- trigonal Si5 Sn1 [P3m1]: PBE unit-cell volume (Z = 1) 136.4 Å³
- trigonal Pt1 Se6 Sn2 [P-31m]: vdW-DF2 volume of the conventional unit cell (9 atoms) 256.1 Å³
- Sc5PS4 [I4/m]: r²SCAN unit cell volume (Z = 2) 358.4 Å³, volume per atom 17.92 Å³
- rhombohedral Al1 Ga2 Sb5 Tl2 [R3m]: r²SCAN unit cell volume (hexagonal axes, Z = 3) 967.2 Å³
- rhombohedral Mg1 Se4 Te1 Zn4 [R3m]: r²SCAN volume of the conventional unit cell (hexagonal axes, 30 atoms) 737.9 Å³, volume per atom 24.60 Å³
- hexagonal O3 Ti2 Zr1 [P-62m]: r2SCAN+U volume of the conventional unit cell (6 atoms) 67.44 Å³
- 6R-PbI2 [R-3m]: r2SCAN+rVV10 volume of the conventional unit cell (hexagonal axes, Z = 3) 383.3 Å³
- trigonal Au5 Bi2 Sb4 [P-3m1]: r2SCAN+D4 volume of the unit cell 270.9 Å³, number of atoms in the cell 11
- cubic In [Pa-3]: PET-OMAD-S (machine-learned potential) unit cell volume 208.7 Å³, number of atoms in the cell 8
- alpha-cristobalite GeO<sub>2</sub> [P4<sub>1</sub>2<sub>1</sub>2]: r²SCAN volume of the unit cell (Z = 4) 176.3 Å³
- cubic Cl6 Na1 Rb2 Sb1 [Fm-3m]: r2SCAN+rVV10 unit-cell volume 1184 Å³, number of formula units Z 4
- orthorhombic Al3 Cu1 Pt1 Rh1 [Pmm2]: vdW-DF-cx volume of the conventional unit cell (6 atoms) 96.99 Å³
- orthorhombic Ba1 S4 Sr3 [Cmmm]: LDA cell volume V (16 atoms) 436.8 Å³
- rhombohedral C1 Cd1 Ge1 O1 [R3m]: SevenNet-0 (machine-learned potential) cell volume (hexagonal axes, Z = 3) 190.5 Å³
- orthorhombic Cs1 H1 K1 P1 Zn1 [Cmc2<sub>1</sub>]: r2SCAN+rVV10 unit cell volume (Z = 4) 516.2 Å³
- LuMoO4Cl [P-1]: B3LYP unit-cell volume (14 atoms) 243.8 Å³
- cubic Mo1 Ta1 W2 [F-43m]: PET-OMAD-S (machine-learned potential) cell volume V (16 atoms) 255.8 Å³
- cubic Al1 O6 Pb2 Ta1 [Fm-3m]: LDA unit cell volume 466.7 Å³, number of formula units Z 4
- 2H-NbSe<sub>2</sub> [P6<sub>3</sub>/mmc]: r2SCAN+D3(BJ) (remark: doubtful: a label or description may not fit the structure that was computed) unit cell volume (6 atoms) 133.4 Å³
- monoclinic Ba1 La1 O2 [C2/m]: r²SCAN unit cell volume 741.4 Å³, number of formula units Z 8
- tetragonal Ir2 Ta3 [P4/mmm]: SOGGA11 cell volume 167.5 Å³, number of formula units Z 2
- In2AlNSb2 [P3m1]: PBEsol volume of the unit cell (Z = 1) 153.6 Å³
- tetragonal Nb1 Ni1 [P4/nmm]: HSE03 unit cell volume (4 atoms) 57.16 Å³
- orthorhombic Cu1 Ir1 Mo1 V1 [Pmmm]: r2SCAN+SOC volume of the unit cell (Z = 1) 54.12 Å³, volume per atom 13.53 Å³
- ZrTiSnSe6 [P3m1]: rVV10 cell volume V 227.5 Å³, number of formula units Z 1
- hexagonal Fe1 P2 W1 [P-6m2]: r²SCAN volume of the conventional unit cell (Z = 4) 208.7 Å³
- monoclinic Pb1 Si3 [C2/m]: PBEsol unit cell volume 385.8 Å³, number of formula units Z 4
- orthorhombic Br1 O2 Pb1 Sb1 [Cmcm]: r²SCAN conventional cell volume (20 atoms) 403.6 Å³
- tetragonal Hf1 O12 W4 [I4/mmm]: r2SCAN+U unit-cell volume 430.8 Å³, number of atoms in the cell 34, volume per atom 12.67 Å³
- monoclinic Pd1 Sn3 Sr3 [C2/m]: r²SCAN unit cell volume 856.5 Å³, number of formula units Z 4
- hexagonal Rh1 Ru3 [P-6m2]: r²SCAN volume of the conventional unit cell 54.28 Å³, number of formula units Z 1
- orthorhombic Cr1 F7 Na1 Zr1 [Cmcm]: r2SCAN+U unit cell volume (Z = 4) 570.8 Å³, volume per atom 14.27 Å³